Simulation summary

- CoIn2Te4 (I-42m): r²SCAN+rVV10 shifted to the HSE06 gap calculated blueshift of the absorption onset from the bandgap 0.29 eV, photon energy at which the direct absorption coefficient reaches 10 μm⁻¹ 2.03 eV, direct absorption coefficient at 589 nm 17 per μm, ideal solar cell efficiency for a 0.5 μm thick absorber with direct absorption only 22.3 %
- Bi2AcO4At (P4/mmm, #123): r²SCAN shifted to the HSE06 gap calculated blueshift of the absorption onset from the bandgap 0.52 eV, photon energy at which the direct absorption coefficient reaches 10 μm⁻¹ 3.17 eV, direct absorption coefficient at 589 nm 6.0 per μm, ideal solar cell efficiency for a 0.5 μm thick absorber with direct absorption only 17.8 %
- BiNaSeS (R3m, #160): r²SCAN+rVV10 shifted to the HSE06 gap calculated blueshift of the absorption onset from the bandgap 0.43 eV, photon energy at which the direct absorption coefficient reaches 10 μm⁻¹ 2.64 eV, direct absorption coefficient at 589 nm 0.27 per μm, ideal solar cell efficiency for a 0.5 μm thick absorber with direct absorption only 14.2 %
- Ag5O10P2 (P-1, #2): r²SCAN shifted to the HSE06 gap calculated blueshift of the absorption onset from the bandgap 0.06 eV, photon energy at which the direct absorption coefficient reaches 10 μm⁻¹ 1.55 eV, direct absorption coefficient at 589 nm 34 per μm, ideal solar cell efficiency for a 0.5 μm thick absorber with direct absorption only 30.3 %
- Ba2GeTe5 (Cm): r²SCAN+rVV10 shifted to the HSE06 gap calculated blueshift of the absorption onset from the bandgap 0.25 eV, photon energy at which the direct absorption coefficient reaches 10 μm⁻¹ 1.51 eV, direct absorption coefficient at 589 nm 17 per μm, ideal solar cell efficiency for a 0.5 μm thick absorber with direct absorption only 17.1 %
- yttrium indium chromium sulfide (YIn2CrS6) (R3, #146): r²SCAN shifted to the HSE06 gap calculated blueshift of the absorption onset from the bandgap 0.04 eV, photon energy at which the direct absorption coefficient reaches 10 μm⁻¹ 2.77 eV, direct absorption coefficient at 589 nm 0.00 per μm, ideal solar cell efficiency for a 0.5 μm thick absorber with direct absorption only 9.4 %
- barium yttrium silver sulfide (BaYAgS3) (P21/m, #11): r²SCAN+rVV10 shifted to the HSE06 gap calculated blueshift of the absorption onset from the bandgap 0.60 eV, photon energy at which the direct absorption coefficient reaches 10 μm⁻¹ 3.76 eV, direct absorption coefficient at 589 nm 0.022 per μm, ideal solar cell efficiency for a 0.5 μm thick absorber with direct absorption only 7.7 %
- Sr6PN2Cl3 (C2/m, #12): r²SCAN+rVV10 shifted to the HSE06 gap calculated blueshift of the absorption onset from the bandgap 0.12 eV, photon energy at which the direct absorption coefficient reaches 10 μm⁻¹ 3.14 eV, direct absorption coefficient at 589 nm 0.00 per μm, ideal solar cell efficiency for a 0.5 μm thick absorber with direct absorption only 8.9 %
- KScTeSe (R3m): r²SCAN+rVV10 shifted to the HSE06 gap calculated blueshift of the absorption onset from the bandgap 0.74 eV, photon energy at which the direct absorption coefficient reaches 10 μm⁻¹ 2.48 eV, direct absorption coefficient at 589 nm 0.00 per μm, ideal solar cell efficiency for a 0.5 μm thick absorber with direct absorption only 9.5 %
- NaBa3MoO6 (C2/c): r²SCAN+U shifted to the HSE06 gap calculated blueshift of the absorption onset from the bandgap 0.29 eV, photon energy at which the direct absorption coefficient reaches 10 μm⁻¹ 3.78 eV, direct absorption coefficient at 589 nm 3.0 per μm, ideal solar cell efficiency for a 0.5 μm thick absorber with direct absorption only 11.8 %
- C7H7N3O2S (P-1, #2): r²SCAN+rVV10 shifted to the HSE06 gap calculated blueshift of the absorption onset from the bandgap 0.09 eV, photon energy at which the direct absorption coefficient reaches 10 μm⁻¹ 2.85 eV, direct absorption coefficient at 589 nm 0.00 per μm, ideal solar cell efficiency for a 0.5 μm thick absorber with direct absorption only 8.9 %
- barium silver tin selenide (BaAg2SnSe4) (I222, #23): r²SCAN+rVV10 shifted to the HSE06 gap calculated blueshift of the absorption onset from the bandgap 1.19 eV, photon energy at which the direct absorption coefficient reaches 10 μm⁻¹ 2.69 eV, direct absorption coefficient at 589 nm 1.2 per μm, ideal solar cell efficiency for a 0.5 μm thick absorber with direct absorption only 9.9 %
- CeCaO2Te (I4mm, #107): r²SCAN shifted to the HSE06 gap calculated blueshift of the absorption onset from the bandgap 0.05 eV, photon energy at which the direct absorption coefficient reaches 10 μm⁻¹ 1.24 eV, direct absorption coefficient at 589 nm 21 per μm, ideal solar cell efficiency for a 0.5 μm thick absorber with direct absorption only 31.3 %
- C16H15 (P-1, #2): r²SCAN+rVV10 shifted to the HSE06 gap calculated blueshift of the absorption onset from the bandgap 0.00 eV, photon energy at which the direct absorption coefficient reaches 10 μm⁻¹ 1.49 eV, direct absorption coefficient at 589 nm 0.00 per μm, ideal solar cell efficiency for a 0.5 μm thick absorber with direct absorption only 23.2 %
- copper scandium telluride (Cu3ScTe3) (R-3, #148): r²SCAN shifted to the HSE06 gap calculated blueshift of the absorption onset from the bandgap 0.35 eV, photon energy at which the direct absorption coefficient reaches 10 μm⁻¹ 1.68 eV, direct absorption coefficient at 589 nm 27 per μm, ideal solar cell efficiency for a 0.5 μm thick absorber with direct absorption only 23.1 %
- Rb4Au2BiSb (Amm2): r²SCAN+rVV10 shifted to the HSE06 gap calculated blueshift of the absorption onset from the bandgap 0.32 eV, photon energy at which the direct absorption coefficient reaches 10 μm⁻¹ 2.24 eV, direct absorption coefficient at 589 nm 1.9 per μm, ideal solar cell efficiency for a 0.5 μm thick absorber with direct absorption only 22.1 %
- cobalt indium titanium telluride (CoInTiTe3) (P21/m, #11): r²SCAN+rVV10 shifted to the HSE06 gap calculated blueshift of the absorption onset from the bandgap 0.14 eV, photon energy at which the direct absorption coefficient reaches 10 μm⁻¹ 0.57 eV, direct absorption coefficient at 589 nm 45 per μm, ideal solar cell efficiency for a 0.5 μm thick absorber with direct absorption only 4.2 %
- zirconium palladium aluminum antimonide (Zr2Pd2AlSb) (I-42d, #122): r²SCAN shifted to the HSE06 gap calculated blueshift of the absorption onset from the bandgap 0.08 eV, photon energy at which the direct absorption coefficient reaches 10 μm⁻¹ 1.47 eV, direct absorption coefficient at 589 nm 40 per μm, ideal solar cell efficiency for a 0.5 μm thick absorber with direct absorption only 24.6 %
- AuCuSe3S (P21/m, #11): r²SCAN shifted to the HSE06 gap calculated blueshift of the absorption onset from the bandgap 0.74 eV, photon energy at which the direct absorption coefficient reaches 10 μm⁻¹ 1.59 eV, direct absorption coefficient at 589 nm 57 per μm, ideal solar cell efficiency for a 0.5 μm thick absorber with direct absorption only 9.3 %
- sodium lead gallium oxide (NaPb2GaO6) (R3, #146): r²SCAN shifted to the HSE06 gap calculated blueshift of the absorption onset from the bandgap 0.35 eV, photon energy at which the direct absorption coefficient reaches 10 μm⁻¹ 2.52 eV, direct absorption coefficient at 589 nm 3.7 per μm, ideal solar cell efficiency for a 0.5 μm thick absorber with direct absorption only 22.3 %
- sodium silver zirconium selenide (Na3AgZr2Se6) (C2/m, #12): r²SCAN shifted to the HSE06 gap calculated blueshift of the absorption onset from the bandgap 0.25 eV, photon energy at which the direct absorption coefficient reaches 10 μm⁻¹ 2.14 eV, direct absorption coefficient at 589 nm 6.3 per μm, ideal solar cell efficiency for a 0.5 μm thick absorber with direct absorption only 19.7 %
- zirconium titanium iodide (ZrTiI6) (C2/m, #12): r²SCAN+U+rVV10 shifted to the HSE06 gap calculated blueshift of the absorption onset from the bandgap 0.13 eV, photon energy at which the direct absorption coefficient reaches 10 μm⁻¹ 1.56 eV, ideal solar cell efficiency for a 0.5 μm thick absorber with direct absorption only 27.7 %
- lutetium bismuth selenide (LuBiSe3) (R3m, #160): r²SCAN+rVV10 shifted to the HSE06 gap calculated blueshift of the absorption onset from the bandgap 0.15 eV, photon energy at which the direct absorption coefficient reaches 10 μm⁻¹ 2.30 eV, direct absorption coefficient at 589 nm 5.5 per μm, ideal solar cell efficiency for a 0.5 μm thick absorber with direct absorption only 26.5 %
- YAsTe (Pnma, #62): r²SCAN+rVV10 shifted to the HSE06 gap calculated blueshift of the absorption onset from the bandgap 0.06 eV, direct absorption coefficient at 589 nm 31 per μm, ideal solar cell efficiency for a 0.5 μm thick absorber with direct absorption only 17.1 %
- strontium scandium telluride (SrSc2Te4) (Pnma, #62): r²SCAN+rVV10 shifted to the HSE06 gap calculated blueshift of the absorption onset from the bandgap 0.53 eV, photon energy at which the direct absorption coefficient reaches 10 μm⁻¹ 2.08 eV, direct absorption coefficient at 589 nm 11 per μm, ideal solar cell efficiency for a 0.5 μm thick absorber with direct absorption only 19.3 %
- MgCaBaAsP (Cmc21, #36): r²SCAN+rVV10 shifted to the HSE06 gap calculated blueshift of the absorption onset from the bandgap 0.58 eV, photon energy at which the direct absorption coefficient reaches 10 μm⁻¹ 2.49 eV, direct absorption coefficient at 589 nm 2.0 per μm, ideal solar cell efficiency for a 0.5 μm thick absorber with direct absorption only 19.2 %
- Ba2Mo3O10 (C2/m): r²SCAN+U shifted to the HSE06 gap calculated blueshift of the absorption onset from the bandgap 0.09 eV, photon energy at which the direct absorption coefficient reaches 10 μm⁻¹ 3.28 eV, direct absorption coefficient at 589 nm 5.1 per μm, ideal solar cell efficiency for a 0.5 μm thick absorber with direct absorption only 30.5 %
- samarium chromium sulfide (SmCrS3) (Pnma, #62): r²SCAN shifted to the HSE06 gap (remark: 4f levels left out) calculated blueshift of the absorption onset from the bandgap 0.64 eV, photon energy at which the direct absorption coefficient reaches 10 μm⁻¹ 2.18 eV, direct absorption coefficient at 589 nm 7.0 per μm, ideal solar cell efficiency for a 0.5 μm thick absorber with direct absorption only 18.1 %
- GeSCl (Cm, #8): r²SCAN+rVV10 shifted to the HSE06 gap calculated blueshift of the absorption onset from the bandgap 0.26 eV, photon energy at which the direct absorption coefficient reaches 10 μm⁻¹ 3.81 eV, direct absorption coefficient at 589 nm 0.00 per μm, ideal solar cell efficiency for a 0.5 μm thick absorber with direct absorption only 8.0 %
- lithium promethium dysprosium selenide (Li3Pm2DySe6) (C2/m, #12): r²SCAN shifted to the HSE06 gap (remark: 4f levels left out) calculated blueshift of the absorption onset from the bandgap 1.05 eV, photon energy at which the direct absorption coefficient reaches 10 μm⁻¹ 3.34 eV, direct absorption coefficient at 589 nm 0.00 per μm, ideal solar cell efficiency for a 0.5 μm thick absorber with direct absorption only 1.7 %
- cerium iron oxide (Ce4FeO10) (P2/c, #13): r²SCAN+U shifted to the HSE06 gap calculated blueshift of the absorption onset from the bandgap 0.10 eV, photon energy at which the direct absorption coefficient reaches 10 μm⁻¹ 3.24 eV, direct absorption coefficient at 589 nm 0.00 per μm, ideal solar cell efficiency for a 0.5 μm thick absorber with direct absorption only 16.8 %
- barium uranium hafnium sulfide (BaUHfS6) (P-31c, #163): r²SCAN shifted to the HSE06 gap with spin–orbit coupling calculated blueshift of the absorption onset from the bandgap 0.17 eV, photon energy at which the direct absorption coefficient reaches 10 μm⁻¹ 2.73 eV, direct absorption coefficient at 589 nm 0.32 per μm, ideal solar cell efficiency for a 0.5 μm thick absorber with direct absorption only 17.8 %